DFT results

## MgZnO2 in Cmmm, orthorhombic
r²SCAN results
lattice parameter a: 7.767 Å
b-axis length: 7.780 Å
c-axis lattice parameter: 3.269 Å
density: 4.092 g/cm^3
⟨dNN⟩: 1.946 Å
smallest first-neighbour distance of zinc: 1.957 Å

## HfRhPb in Pnma, orthorhombic, uniaxial [100] strain of +0.75%
r²SCAN results
lattice parameter a: 6.998 Å
b-axis length: 4.259 Å
c-axis lattice parameter: 8.163 Å
density: 13.34 g/cm^3
⟨dNN⟩: 2.748 Å
smallest first-neighbour distance of hafnium: 2.724 Å

## AlB2-type plutonium diboride in P6/mmm, hexagonal, uniaxial [0001] strain of +3%
PBEsol results
remark: not the ground state
lattice parameter a: 3.090 Å
c-axis lattice parameter: 4.059 Å
density: 13.15 g/cm^3
⟨dNN⟩: 2.090 Å
smallest first-neighbour distance of plutonium: 2.702 Å
longest Pu bond length in the first coordination shell: 2.702 Å
experimental value: unstrained PuB2 (P6/mmm): density = 12.81 g/cm³ (X-ray); unstrained PuB2 (hexagonal, P6/mmm): a = 3.19 Å

## YBrClI in P-1, triclinic, uniaxial [010] strain of +0.5%
r2SCAN+D3(BJ) results
lattice parameter a: 7.830 Å
b-axis length: 7.996 Å
c-axis lattice parameter: 7.978 Å
density: 4.513 g/cm^3
⟨dNN⟩: 2.859 Å
smallest first-neighbour distance of chlorine: 2.710 Å

## GaAl3N4 in P-4m2, tetragonal, Cd on the Al site (site 2 of 2), 1 of 24 replaced
r²SCAN results
lattice parameter a: 3.133 Å
c-axis lattice parameter: 8.813 Å
mean distance between the dopant and its 4 nearest neighbours: 2.164 Å
change in average atomic volume: 1.406 %

## 87R-silicon carbide, +1.6% isotropic strain within the (0001) plane
HSE06 results
lattice parameter a: 3.123 Å
c-axis lattice parameter: 218.0 Å
density: 3.147 g/cm^3
⟨dNN⟩: 1.890 Å
smallest first-neighbour distance of silicon: 1.887 Å
longest Si bond length in the first coordination shell: 1.907 Å
experimental value: unstrained SiC (87R, R3m): a = 3.079, c = 219.1 Å; unstrained SiC (phase not stated): density = 3.2 g/cm³ (fibre)

## cubic sodium molybdate
SCAN results
lattice parameter a: 9.012 Å
experimental value: a = 9.108 Å (spinel, 298 K)

## Sb4Se3 in R-3m, rhombohedral, uniaxial [1-100] strain of +1%
r2SCAN+D3(BJ) results
lattice parameter a: 4.144 Å
c-axis lattice parameter: 40.37 Å
density: 6.045 g/cm^3
⟨dNN⟩: 2.852 Å
smallest first-neighbour distance of selenium: 2.812 Å
longest Se bond length in the first coordination shell: 2.999 Å

## CaSi3 in I4/mmm, tetragonal
r²SCAN results
lattice parameter a: 7.218 Å
c-axis lattice parameter: 11.38 Å

## Pb2Nb2O3(SeO3)4 in C2/c
RPBE results
lattice parameter a: 27.199 Å
b-axis length: 7.414 Å
c-axis lattice parameter: 8.146 Å
angle between the a and c axes: 94.40 degrees

## CdHgSeTe in Pmm2, orthorhombic, +3% isotropic strain within the (010) plane
r²SCAN results
lattice parameter a: 4.650 Å
b-axis length: 4.400 Å
c-axis lattice parameter: 6.520 Å
density: 6.467 g/cm^3
⟨dNN⟩: 2.749 Å
smallest first-neighbour distance of mercury: 2.763 Å

## La4PSe3 in I4/mmm
r²SCAN results
lattice parameter a: 6.093 Å
c-axis lattice parameter: 12.20 Å
density: 6.040 g/cm^3
⟨dNN⟩: 3.005 Å
smallest first-neighbour distance of selenium: 3.046 Å
longest Se bond length in the first coordination shell: 3.163 Å